Computed values

compound; symmetry; functional; conventional cell volume (hexagonal axes, Z = 3) [Å³]
layered LiVO2; R-3m; DFT-LDA; 94.56